{"compound": "beta-BBO (barium metaborate)", "method": "r²SCAN", "energy above hull [meV/atom]": 8, "cohesive energy [eV/atom]": 6.58, "density [g/cm³]": 3.83, "observed": "density 3.85 g/cm³ (β, 298 K)"}